Simulation summary

ZnPt4Co (No. 123) was studied in PBEsol+DMFT, where its Sommerfeld coefficient γ equals 66.36 mJ/(mol K²).
Within PBEsol+DMFT, In2TaTi3 (No. 164) is found to have a Sommerfeld coefficient γ of 11.502 mJ/(mol K²).
Ta4WRu (P4/mmm) was studied in PBEsol+DMFT, where its Sommerfeld coefficient γ equals 7.638 mJ/(mol K²).
Within PBEsol+DMFT, FeCu2Ga4 (I4/mmm) (on the lattice of FeCu2Al4) is found to have a Sommerfeld coefficient γ of 16.121 mJ/(mol K²).
NiRuLa (No. 74) was studied in PBEsol+DMFT, where its Sommerfeld coefficient γ equals 8.538 mJ/(mol K²).
Within PBEsol+DMFT, L12-ordered Pt3Co (shear strain of +3.6% between the [110] and [001] directions) is found to have a Sommerfeld coefficient γ of 88.60 mJ/(mol K²).
Within PBEsol+DMFT, VMo3N4 (P-6m2) is found to have a Sommerfeld coefficient γ of 12.408 mJ/(mol K²).
Nb4HfN5 (No. 87) was studied in PBEsol+DMFT, where its Sommerfeld coefficient γ equals 7.86 mJ/(mol K²).
Within PBEsol+DMFT, In2Pd3S2 (No. 166) is found to have a Sommerfeld coefficient γ of 5.215 mJ/(mol K²).
Zn3Pd2Ti (No. 99) was studied in PBEsol+DMFT, where its Sommerfeld coefficient γ equals 18.000 mJ/(mol K²).
Within PBEsol+DMFT, V2WS2Se4 (No. 156) (shear strain of +1.5% between the [11-20] and [1-100] directions) is found to have a Sommerfeld coefficient γ of 27.945 mJ/(mol K²).
gamma''-Ni3Nb (No. 139) was studied in PBEsol+DMFT, where its Sommerfeld coefficient γ equals 4.472 mJ/(mol K²).